Compound  Symmetry  Functional  Result
NiPdSn4  P4/mmm, no. 123  r²SCAN  unit cell volume (6 atoms) 128.4 Å³
ilmenite-type MgGeO3  R-3  rigid-ion Morse (force field)  unit cell volume (hexagonal axes, 30 atoms) 297.8 Å³